Calculated properties

When Mg3Ni2PdGa3 (space group P-6) is calculated with GGA-PBEsol, the unit cell volume is 133.7 Å³, the number of atoms in the cell is 9 and the volume per atom is 14.85 Å³.
When H4Hg2N2BrCl (space group Pmm2) is calculated with MACE-MPA-0+D3(BJ) (machine-learned potential), the cell volume (Z = 1) is 163.3 Å³.
When Li2HOI (space group Pnma) is calculated with GGA-PBEsol, the volume of the unit cell is 374.4 Å³, the number of formula units Z is 4 and the volume per atom is 18.72 Å³.
We ran r²SCAN on AlZnPS (space group R3m) and found that its volume of the conventional unit cell (hexagonal axes, Z = 3) is 240.6 Å³.
We ran HSE06 on Ti2ZrPb3O9 (space group Pmm2) and found that its volume of the conventional unit cell (15 atoms) is 207.4 Å³.
When Ti3GaC (space group Pm-3m) is calculated with GGA-PBEsol, the cell volume is 69.87 Å³, the number of atoms in the cell is 5 and the volume per atom is 13.97 Å³.
When Mg2SeS3 (space group Pm) is calculated with PET-MAD-S 1.6 (machine-learned potential), the unit cell volume is 129.0 Å³, the number of formula units Z is 1 and the volume per atom is 21.50 Å³.
When Mo2Ta (space group P4/mmm) is calculated with PET-OMat-S (machine-learned potential), the cell volume (6 atoms) is 98.94 Å³.
We ran GFN1-xTB (tight binding) on AlIn4P4Sb (space group Imm2) and found that its cell volume (20 atoms) is 528.8 Å³.
When V2P (space group Pnma) is calculated with r2SCAN+rVV10, the unit cell volume is 149.6 Å³ and the number of formula units Z is 4.
We ran LDA on AlRu4Hf3 (space group Pmmm) and found that its unit cell volume (Z = 1) is 122.7 Å³.
When CdHgZn2Te4 (space group R3m) is calculated with GGA-PBEsol, the volume of the unit cell (hexagonal axes) is 745.6 Å³ and the number of formula units Z is 3.
We ran GGA-PBEsol on NiFeSi8 (space group Cmmm) and found that its conventional cell volume is 280.7 Å³ and its number of formula units Z is 2.
We ran PET-MAD-S 1.6 (machine-learned potential) on CdSnGe2N4 (space group Cm) and found that its unit cell volume (16 atoms) is 217.3 Å³.
When MoNb5 (space group P4/mmm) is calculated with r2SCAN+SOC, the unit cell volume (Z = 1) is 105.3 Å³.
When rock-salt BaTe (space group Fm-3m) is calculated with r²SCAN, the volume of the conventional unit cell (Z = 4) is 355.9 Å³.
We ran r²SCAN on Cu9Ag2AlNi3 (space group Cm) and found that its cell volume V is 366.9 Å³ and its number of formula units Z is 2.
When VCu2O3 (space group P1) is calculated with r2SCAN+U, the cell volume V is 134.0 Å³ and the number of formula units Z is 2.
When Ti2Tc3Mn (space group Cmcm) is calculated with GGA-PBE, the unit cell volume (24 atoms) is 364.1 Å³ and the volume per atom is 15.17 Å³.
When Co2AlPb2 (space group P-3m1) is calculated with EAM (force field), the conventional cell volume (Z = 1) is 108.6 Å³.
We ran MACE-MPA-0 (machine-learned potential) on Cd2Zn4NiTi (space group P4/mmm) (remark: doubtful: it relaxed to a cell whose proportions differ from the given one's by over 8%) and found that its conventional cell volume (8 atoms) is 127.1 Å³.
When VTaN2 (space group P4/mmm) is calculated with GGA-PBEsol, the conventional cell volume (Z = 1) is 38.60 Å³ and the volume per atom is 9.651 Å³.
When SrSbSeF (space group P21/m) is calculated with r2SCAN+rVV10, the unit cell volume is 191.6 Å³ and the number of formula units Z is 2.
We ran HSE06 on Cd3PbTe4 (space group Cm) and found that its conventional cell volume (Z = 2) is 580.6 Å³ and its volume per atom is 36.29 Å³.
We ran r²SCAN on W3Te4 (space group R-3) and found that its cell volume (hexagonal axes) is 1115 Å³ and its number of formula units Z is 6.
We ran r²SCAN on Al2NiMn (space group I4/mmm) and found that its cell volume V is 101.8 Å³ and its number of atoms in the cell is 8.
When V6SiP (space group Pm-3) is calculated with r²SCAN, the volume of the conventional unit cell is 99.92 Å³ and the number of formula units Z is 1.
When Cu4S3 (space group R-3m) is calculated with GGA-PBEsol, the cell volume (hexagonal axes, 42 atoms) is 646.4 Å³.
When Pd2ScY (space group Immm) is calculated with r²SCAN, the unit cell volume is 157.5 Å³, the number of atoms in the cell is 8 and the volume per atom is 19.69 Å³.
We ran Stillinger-Weber (force field) on Zn4Cd2S5Se (space group P3m1) and found that its unit cell volume (12 atoms) is 261.4 Å³.
When In4Nb2O7 (space group P-3m1) is calculated with r²SCAN, the unit cell volume (13 atoms) is 286.3 Å³.
When OsZnSr2O6 (space group Fm-3m) is calculated with GGA-PBEsol, the conventional cell volume is 494.3 Å³, the number of formula units Z is 4 and the volume per atom is 12.36 Å³.